Computed values

Task: estimate the DFT (r2SCAN) result for SnAgPt₂ (P4/mmm).
Answer: E_hull 100 meV/atom, atomisation energy per atom 4.62 eV per atom, DOS at E_F 0.31 per eV per atom, band value of the electronic specific heat coefficient 2.96 mJ/(mol K²), D_calc 15.18 g/cm³ and formation energy with SOC -0.213 eV per atom

Q: What does DFT (r2SCAN) give for Zr₄C₃N (Pm3̄m)?
A: The E_hull is 0.0 meV/atom, the atomisation energy per atom is 7.58 eV per atom, the DOS at E_F is 0.19 per eV per atom, the band value of the electronic specific heat coefficient is 3.52 mJ/(mol K²) and the D_calc is 6.72 g/cm³.

Q: What does DFT (r2SCAN) give for Sn₂InSc₃ (C2/c)?
A: The E_hull is 107 meV/atom, the atomisation energy per atom is 4.06 eV per atom, the DOS at E_F is 0.76 per eV per atom, the band value of the electronic specific heat coefficient is 10.68 mJ/(mol K²), the D_calc is 5.91 g/cm³ and the formation energy with SOC is -0.561 eV per atom.

Task: estimate the DFT (r2SCAN) result for Sn₂CeNa₃S₆ (C2/m).
Answer: E_hull 69 meV/atom, atomisation energy per atom 3.85 eV per atom, DOS at E_F 0.43 per eV per atom, band value of the electronic specific heat coefficient 12.1 mJ/(mol K²), D_calc 3.81 g/cm³ and formation energy with SOC -1.224 eV per atom

Task: estimate the r²SCAN+rVV10 result for Mg₅EuSb₄ (P3̄m1).
Answer: E_hull 6 meV/atom, atomisation energy per atom 2.96 eV per atom, DOS at E_F 0.08 per eV per atom, band value of the electronic specific heat coefficient 1.8 mJ/(mol K²), D_calc 4.59 g/cm³ and formation energy with SOC -0.695 eV per atom

Q: What does DFT (r2SCAN) give for TiPd₂Si (Cmcm)?
A: The E_hull is 94 meV/atom, the atomisation energy per atom is 5.09 eV per atom, the DOS at E_F is 0.76 per eV per atom, the band value of the electronic specific heat coefficient is 7.16 mJ/(mol K²) and the D_calc is 8.07 g/cm³.

Task: estimate the DFT (r2SCAN) result for Zn₅Cu₂Ca (Immm).
Answer: E_hull 81 meV/atom, atomisation energy per atom 2.30 eV per atom, DOS at E_F 0.38 per eV per atom, band value of the electronic specific heat coefficient 7.20 mJ/(mol K²) and D_calc 6.27 g/cm³

Task: estimate the DFT (r2SCAN) result for In₄ZnAg₃Ba₂ (P4̄m2).
Answer: E_hull 46 meV/atom, atomisation energy per atom 2.74 eV per atom, DOS at E_F 0.57 per eV per atom, band value of the electronic specific heat coefficient 13.4 mJ/(mol K²) and D_calc 6.99 g/cm³

Task: estimate the DFT (r2SCAN) result for Y3Pt3In2Sn (Amm2).
Answer: E_hull 0.0 meV/atom, atomisation energy per atom 5.31 eV per atom, DOS at E_F 0.47 per eV per atom, band value of the electronic specific heat coefficient 10.08 mJ/(mol K²), D_calc 10.23 g/cm³ and formation energy with SOC -1.137 eV per atom

Task: estimate the DFT (r2SCAN) result for Cu4Au4Sn (I4/m).
Answer: E_hull 86 meV/atom, atomisation energy per atom 3.60 eV per atom, DOS at E_F 0.32 per eV per atom, band value of the electronic specific heat coefficient 6.84 mJ/(mol K²), D_calc 13.56 g/cm³ and formation energy with SOC 0.013 eV per atom

Q: What does DFT (r2SCAN) give for Ru₂LaGeAs (I4mm)?
A: The E_hull is 15 meV/atom, the atomisation energy per atom is 5.48 eV per atom, the DOS at E_F is 0.46 per eV per atom, the band value of the electronic specific heat coefficient is 5.45 mJ/(mol K²) and the D_calc is 8.66 g/cm³.

Task: estimate the DFT (r2SCAN) result for LaPd2SnSb (P4/nmm).
Answer: E_hull 91 meV/atom, atomisation energy per atom 4.46 eV per atom, DOS at E_F 0.59 per eV per atom, band value of the electronic specific heat coefficient 6.95 mJ/(mol K²), D_calc 8.54 g/cm³ and formation energy with SOC -0.867 eV per atom